Computed values

At the a learned potential, harmonic, at constant volume, on a structure that the potential relaxed and DFT didn't level, Na3Mg6ScP6O24 (space group R-3c) (element: Mg) shows a harmonic vibrational heat capacity at T = 298 K using a machine-learning force field (MLFF) of 656 J/(mol K).
According to a learned potential, harmonic, at constant volume, without any electrons' part, on a structure that the potential relaxed and DFT didn't, monoclinic Si₂₇O₅₂ (space group C2) has a harmonic vibrational heat capacity at T = 298 K using a machine-learning force field (MLFF) of 1153 J/(mol K).